DFT results

Formula & Symmetry & Functional & Result \\
\hline
Mg3Pd4In & I4/mmm & r2SCAN & mean Bader basin volume V$_{Bader}$ of Mg 5.6 Å³; mean Bader basin volume V$_{Bader}$ of Pd 23.9 Å³; mean Bader basin volume V$_{Bader}$ of In 17.0 Å³ \\
Pb$_2$PdCl$_6$ & P2$_1$/c, No. 14 & r²SCAN+rVV10 & mean Bader basin volume V$_{Bader}$ of Pb 22.8 Å³; mean Bader basin volume V$_{Bader}$ of Pd 16.7 Å³; mean Bader basin volume V$_{Bader}$ of Cl 27.3 Å³ \\
Zr$_8$Rh$_3$Ag & P4/mmm, No. 123 & r2SCAN & mean Bader basin volume V$_{Bader}$ of Zr 17.7 Å³; mean Bader basin volume V$_{Bader}$ of Rh 23.2 Å³; mean Bader basin volume V$_{Bader}$ of Ag 24.2 Å³ \\
Zr5IrZn4 & P4/mmm & r2SCAN & mean Bader basin volume V$_{Bader}$ of Zr 15.9 Å³; mean Bader basin volume V$_{Bader}$ of Ir 24.3 Å³; mean Bader basin volume V$_{Bader}$ of Zn 19.7 Å³ \\
GdAcV2O8 & I-4m2 & r2SCAN & mean Bader basin volume V$_{Bader}$ of Gd 14.7 Å³; mean Bader basin volume V$_{Bader}$ of Ac 20.1 Å³; mean Bader basin volume V$_{Bader}$ of V 7.6 Å³; mean Bader basin volume V$_{Bader}$ of O 16.3 Å³ \\
YTaSi & I4/mmm, No. 139 & r2SCAN & mean Bader basin volume V$_{Bader}$ of Y 17.0 Å³; mean Bader basin volume V$_{Bader}$ of Ta 18.1 Å³; mean Bader basin volume V$_{Bader}$ of Si 27.0 Å³ \\
LaSc2Al3 & P4/mmm & r2SCAN & mean Bader basin volume V$_{Bader}$ of La 24.6 Å³; mean Bader basin volume V$_{Bader}$ of Sc 12.9 Å³; mean Bader basin volume V$_{Bader}$ of Al 26.9 Å³ \\
PbMn$_2$F$_8$ & I-42m, No. 121 & r²SCAN+U & mean Bader basin volume V$_{Bader}$ of Pb 21.2 Å³; mean Bader basin volume V$_{Bader}$ of Mn 7.8 Å³; mean Bader basin volume V$_{Bader}$ of F 14.0 Å³ \\
BaSm$_2$NiO$_5$ & Immm, No. 71 & r²SCAN+U & mean Bader basin volume V$_{Bader}$ of Ba 23.6 Å³; mean Bader basin volume V$_{Bader}$ of Sm 15.1 Å³; mean Bader basin volume V$_{Bader}$ of Ni 8.7 Å³; mean Bader basin volume V$_{Bader}$ of O 13.4 Å³ \\
Sc$_4$Ru$_5$Sn & P4/mmm, No. 123 & r2SCAN & mean Bader basin volume V$_{Bader}$ of Sc 10.0 Å³; mean Bader basin volume V$_{Bader}$ of Ru 21.5 Å³; mean Bader basin volume V$_{Bader}$ of Sn 15.6 Å³ \\
ScPd$_6$Ga$_2$ & C2/m, No. 12 & r2SCAN & mean Bader basin volume V$_{Bader}$ of Sc 9.9 Å³; mean Bader basin volume V$_{Bader}$ of Pd 17.2 Å³; mean Bader basin volume V$_{Bader}$ of Ga 12.4 Å³ \\
Sb16Se3 & R-3m & r²SCAN+rVV10 & mean Bader basin volume V$_{Bader}$ of Sb 29.9 Å³; mean Bader basin volume V$_{Bader}$ of Se 29.2 Å³ \\
Ba$_3$Sr$_2$As$_3$ & P6$_3$/mcm, No. 193 & r²SCAN+rVV10 & mean Bader basin volume V$_{Bader}$ of Ba 31.8 Å³; mean Bader basin volume V$_{Bader}$ of Sr 21.4 Å³; mean Bader basin volume V$_{Bader}$ of As 43.3 Å³ \\
VFe$_2$Rh$_3$ & Cmmm, No. 65 & r2SCAN & mean Bader basin volume V$_{Bader}$ of V 9.5 Å³; mean Bader basin volume V$_{Bader}$ of Fe 10.5 Å³; mean Bader basin volume V$_{Bader}$ of Rh 16.6 Å³ \\
ScNbRu2 & P4/mmm & r2SCAN & mean Bader basin volume V$_{Bader}$ of Sc 9.9 Å³; mean Bader basin volume V$_{Bader}$ of Nb 13.0 Å³; mean Bader basin volume V$_{Bader}$ of Ru 20.6 Å³ \\
Sr2Ga7Ge & P-4m2 & r2SCAN & mean Bader basin volume V$_{Bader}$ of Sr 19.5 Å³; mean Bader basin volume V$_{Bader}$ of Ga 21.4 Å³; mean Bader basin volume V$_{Bader}$ of Ge 23.7 Å³ \\